When triclinic VMg4N4 (P-1) is calculated with r2SCAN, the B/G is 1.80, the longitudinal acoustic velocity is 8.47 km/s, the shear sound velocity is 4.78 km/s, the average sound velocity is 5.32 km/s, the T_Debye is 700 K and the minimum phonon thermal conductivity is 2.0 W m-1 K-1.
When cubic Sn12Ga4Ba (Im-3) is calculated with r2SCAN (remark: metallic, and in good metals electrons carry most of the heat), the B/G is 4.23, the longitudinal acoustic velocity is 3.15 km/s, the shear sound velocity is 1.34 km/s, the average sound velocity is 1.51 km/s, the T_Debye is 149 K and the minimum phonon thermal conductivity is 0.35 W m-1 K-1.
We ran r2SCAN on monoclinic tribarium tungstate (Ba3WO6) (C2/m) and found that its B/G is 4.05, its longitudinal acoustic velocity is 4.44 km/s, its shear sound velocity is 1.91 km/s, its average sound velocity is 2.16 km/s, its T_Debye is 251 K and its minimum phonon thermal conductivity is 0.70 W m-1 K-1.
When YAu6Al (C2/m) is calculated with r2SCAN (remark: metallic, and in good metals electrons carry most of the heat), the B/G is 5.47, the longitudinal acoustic velocity is 3.23 km/s, the shear sound velocity is 1.24 km/s, the average sound velocity is 1.41 km/s, the T_Debye is 159 K and the minimum phonon thermal conductivity is 0.46 W m-1 K-1.
When hexagonal Al3IrSc2 (P6_3/mmc) is calculated with r2SCAN (remark: metallic, and in good metals electrons carry most of the heat), the B/G is 1.38, the longitudinal acoustic velocity is 6.58 km/s, the shear sound velocity is 4.00 km/s, the average sound velocity is 4.42 km/s, the T_Debye is 511 K and the minimum phonon thermal conductivity is 1.2 W m-1 K-1.
We ran r2SCAN on tetragonal Pd5Zr4Mg (P4/mmm) (remark: metallic, and in good metals electrons carry most of the heat) and found that its B/G is 7.39, its longitudinal acoustic velocity is 4.17 km/s, its shear sound velocity is 1.41 km/s, its average sound velocity is 1.60 km/s, its T_Debye is 182 K and its minimum phonon thermal conductivity is 0.56 W m-1 K-1.
When tetragonal Ga2PtPdSr (P4/nmm) is calculated with r2SCAN (remark: metallic, and in good metals electrons carry most of the heat), the B/G is 4.29, the longitudinal acoustic velocity is 3.82 km/s, the shear sound velocity is 1.61 km/s, the average sound velocity is 1.82 km/s, the T_Debye is 201 K and the minimum phonon thermal conductivity is 0.54 W m-1 K-1.
We ran r2SCAN on monoclinic CaZrAs2O8 (C2/m) and found that its B/G is 1.53, its longitudinal acoustic velocity is 5.31 km/s, its shear sound velocity is 3.14 km/s, its average sound velocity is 3.48 km/s, its T_Debye is 428 K and its minimum phonon thermal conductivity is 1.1 W m-1 K-1.
We ran r2SCAN on tetragonal Ag2LaSr2 (P4/mbm) (remark: metallic, and in good metals electrons carry most of the heat) and found that its B/G is 2.49, its longitudinal acoustic velocity is 3.04 km/s, its shear sound velocity is 1.56 km/s, its average sound velocity is 1.74 km/s, its T_Debye is 162 K and its minimum phonon thermal conductivity is 0.33 W m-1 K-1.
When orthorhombic CuTaSi (Pnma) is calculated with r2SCAN (remark: metallic, and in good metals electrons carry most of the heat), the B/G is 1.92, the longitudinal acoustic velocity is 5.66 km/s, the shear sound velocity is 3.14 km/s, the average sound velocity is 3.49 km/s, the T_Debye is 434 K and the minimum phonon thermal conductivity is 1.2 W m-1 K-1.
When Sr3Mg2Al7 (R-3m) is calculated with r2SCAN (remark: metallic, and in good metals electrons carry most of the heat), the B/G is 1.30, the longitudinal acoustic velocity is 5.87 km/s, the shear sound velocity is 3.62 km/s, the average sound velocity is 3.99 km/s, the T_Debye is 417 K and the minimum phonon thermal conductivity is 0.90 W m-1 K-1.
When tetragonal Pt9ZrSc2 (P4/mmm) is calculated with r2SCAN (remark: metallic, and in good metals electrons carry most of the heat), the B/G is 2.26, the longitudinal acoustic velocity is 4.62 km/s, the shear sound velocity is 2.44 km/s, the average sound velocity is 2.73 km/s, the T_Debye is 323 K and the minimum phonon thermal conductivity is 0.84 W m-1 K-1.
We ran r²SCAN+rVV10 on monoclinic phthalimide potassium salt (C8H4KNO2) (P2_1/c) and found that its B/G is 2.15, its longitudinal acoustic velocity is 3.80 km/s, its shear sound velocity is 2.04 km/s, its average sound velocity is 2.27 km/s, its T_Debye is 303 K and its minimum phonon thermal conductivity is 0.88 W m-1 K-1.
We ran r²SCAN+rVV10 on CaBi2Se4 (R-3m) and found that its B/G is 1.63, its longitudinal acoustic velocity is 3.19 km/s, its shear sound velocity is 1.86 km/s, its average sound velocity is 2.06 km/s, its T_Debye is 201 K and its minimum phonon thermal conductivity is 0.41 W m-1 K-1.
When orthorhombic CZSiS is calculated with r2SCAN, the B/G is 2.25, the longitudinal acoustic velocity is 5.84 km/s, the shear sound velocity is 3.09 km/s, the average sound velocity is 3.45 km/s, the T_Debye is 393 K and the minimum phonon thermal conductivity is 0.98 W m-1 K-1.
When orthorhombic InScSr2Te5 (Cmc2_1) is calculated with r²SCAN+rVV10, the B/G is 1.89, the longitudinal acoustic velocity is 3.34 km/s, the shear sound velocity is 1.86 km/s, the average sound velocity is 2.07 km/s, the T_Debye is 193 K and the minimum phonon thermal conductivity is 0.38 W m-1 K-1.